Calculations on rock-salt niobium carbide (NbC) with PBEsol+DMFT yield an electronic heat capacity coefficient γ of 1.762 mJ/(mol K²). Experiment gives NbC (Fm-3m) a Sommerfeld coefficient of 2.6 mJ/(mol K²) (low-temperature specific heat).

Calculations on rhombohedral VTi₃Te₈ in R3̄m with PBEsol+DMFT yield an electronic heat capacity coefficient γ of 31.66 mJ/(mol K²).

Calculations on B2 cobalt aluminide (CoAl) with PBEsol+DMFT yield an electronic heat capacity coefficient γ of 2.094 mJ/(mol K²).

With PBEsol+DMFT, we obtain for Mg2MnN3 in P-1 (-3% uniaxial strain along [001], other dimensions held) an electronic heat capacity coefficient γ of 15.066 mJ/(mol K²).

With PBEsol+DMFT, we obtain for trigonal palladium trifluoride (PdF3) in P321 an electronic heat capacity coefficient γ of 16.560 mJ/(mol K²).

With PBEsol+DMFT, we obtain for a (110)-cut slab of NiCu₄ (about 8 Å thick ({210} on the underlying cubic axes), with Ir for the outermost Cu) an electronic heat capacity coefficient γ of 23.270 mJ/(mol K²).

With PBEsol+DMFT, we obtain for monoclinic Pt₂Pd₂CoNi₃ in C2/m an electronic heat capacity coefficient γ of 114.40 mJ/(mol K²).

Calculations on orthorhombic Ta₂Pd in Fmmm with PBEsol+DMFT yield an electronic heat capacity coefficient γ of 5.289 mJ/(mol K²).

Calculations on orthorhombic TaRh₂ in Cmmm (-0.75% biaxial strain in the (100) plane) with PBEsol+DMFT yield an electronic heat capacity coefficient γ of 3.300 mJ/(mol K²).

Calculations on hexagonal Zr₃Rh₂NiGa₃ in P6̄2m with PBEsol+DMFT yield an electronic heat capacity coefficient γ of 15.138 mJ/(mol K²).

With PBEsol+DMFT, we obtain for orthorhombic V₂Ni₃Pd₃ in Pmmn (2 + 2 superlattice) an electronic heat capacity coefficient γ of 21.392 mJ/(mol K²).

Calculations on hexagonal TiIrCo in P6₃/mmc with PBEsol+DMFT yield an electronic heat capacity coefficient γ of 6.705 mJ/(mol K²).

With PBEsol+DMFT, we obtain for TiPtGe in P-6m2 an electronic heat capacity coefficient γ of 4.203 mJ/(mol K²).

With PBEsol+DMFT, we obtain for the orthorhombic Ir₃Co(100) surface in Imm2 (5.4 Å film) an electronic heat capacity coefficient γ of 36.240 mJ/(mol K²).

With PBEsol+DMFT, we obtain for cubic VTaMnGe in F4̄3m an electronic heat capacity coefficient γ of 21.468 mJ/(mol K²).

With PBEsol+DMFT, we obtain for tetragonal TiCuGa₂ in P4/mmm an electronic heat capacity coefficient γ of 4.372 mJ/(mol K²).

With PBEsol+DMFT, we obtain for Ru5Ni in P4/mmm an electronic heat capacity coefficient γ of 22.380 mJ/(mol K²).

Calculations on rhombohedral BaSrRhSi in R3m with PBEsol+DMFT yield an electronic heat capacity coefficient γ of 14.832 mJ/(mol K²).

With PBEsol+DMFT, we obtain for tetragonal FeMn₄Ni₄ in I4/mmm (remark: not the ground state) an electronic heat capacity coefficient γ of 61.128 mJ/(mol K²).

Calculations on Ta2Zr2Ru in I4/mmm with PBEsol+DMFT yield an electronic heat capacity coefficient γ of 12.480 mJ/(mol K²).

Calculations on tetragonal MoTaO₄ in P4̄2₁m with PBEsol+DMFT yield an electronic heat capacity coefficient γ of 9.948 mJ/(mol K²).

Calculations on the tetragonal nickel(II) telluride(100) surface (NiTe) in I4/m (4.5 Å film) with PBEsol+DMFT yield an electronic heat capacity coefficient γ of 6.742 mJ/(mol K²).

With PBEsol+DMFT, we obtain for the monoclinic MnFeS₃(010) surface in P2₁/m (6.5 Å film) an electronic heat capacity coefficient γ of 27.660 mJ/(mol K²).

Calculations on orthorhombic RhSn in Pnma with PBEsol+DMFT yield an electronic heat capacity coefficient γ of 1.870 mJ/(mol K²).